Computed values

Q: What does r²SCAN give for ScWIr6 (No. 123)?
A: The N(EF) including spin-orbit coupling is 0.48 per eV per atom and the cohesive energy including spin-orbit coupling is 6.82 eV per atom.

Q: What does r²SCAN give for LaZn11Ga (C2/m)?
A: The modulus of rigidity is 53.9 GPa, the modulus of elasticity is 134 GPa, the Poisson's ratio ν is 0.24, the crystal density is 7.45 g/cm3, the bulk modulus under hydrostatic loading is 85.5 GPa and the universal anisotropy index A^U is 0.33.

Q: What does r²SCAN give for MgIr5Zn6 (No. 71)?
A: The Ir 5d PDOS at EF (states/eV/Ir atom) is 0.42 and the Zn 3d PDOS at EF (states/eV/Zn atom) is 0.018.

Task: estimate the r2SCAN+rVV10 result for TaPdTe5 (No. 63).
Answer: reflectivity at 450 nm 40 %, reflectivity at 550 nm 46 %, reflectivity at 633 nm 50 % and reflectivity at 650 nm 50 %

Q: What does r²SCAN give for RhAu3Sn6 (P21/c)?
A: The Rh-site Vzz is 1.83 ×10²¹ V/m² and the asymmetry parameter of the electric field gradient at Rh is 0.55.

Q: What does BEEF-vdW give for BaScGeF (No. 129) (-1% biaxial strain in the (110) plane)?
A: The average volume per atom is 25.7 Å^3/atom.

Q: What does r²SCAN give for YSe2 (P21/c)?
A: The conduction-band effective mass is 0.40 m_0.

Q: What does r²SCAN give for Fe6AlSi (No. 123)?
A: The reflectivity at 450 nm is 52 %, the reflectivity at 550 nm is 52 %, the reflectivity at 633 nm is 53 % and the reflectivity at 650 nm is 52 %.

Q: What does r2SCAN shifted to the HSE06 gap give for K4U5O15(TeO3)2 (P-1)?
A: The zero-frequency electronic refractive index is 1.89, the high-frequency dielectric constant is 3.56, the refractive index at 589 nm is 1.93, the birefringence Δn at long wavelengths is 0.082, the birefringence Δn at 589 nm is 0.075 and the Abbe value is 25.

Q: What does r2SCAN with HSE06's shift give for amorphous Al26Ti8Te66 oxide (remark: a learned potential made the glass)?
A: The computed Tauc optical gap is 3.779 eV and the refractive index at 633 nm is 2.011.

Q: What does GGA-PBEsol give for Co2ZnSi (No. 123)?
A: The ΔHf is -0.45 eV per atom.

Task: estimate the r2SCAN+rVV10 result for I4/mcm CuAl2(101) on P21/c HfO2(111) (remark: this method failed a lab check: work of separation).
Answer: separation work 1.33 J m-2

Task: estimate the HSE06 result for a Zr_Si-Cu_i pair in α-quartz silica (remark: shallow levels aren't counted).
Answer: maximum stable charge 2 e

Task: estimate the r²SCAN result for NbVSn4 (No. 140).
Answer: magnetic polarization J 0.005 T and spin polarisation P(EF) 44 %

Q: What does HSE06 give for an O_N-N_i pair in w-aluminum nitride?
A: The pair binding energy ((O_N-N_i)⁰ formed from O_N⁺¹ + N_i⁻¹, positive = bound) is 1.26 eV.

Q: What does r²SCAN give for Hf4GeAs3 (No. 164)?
A: The reflectivity at 450 nm is 39 %, the reflectivity at 550 nm is 43 %, the reflectivity at 633 nm is 50 % and the reflectivity at 650 nm is 51 %.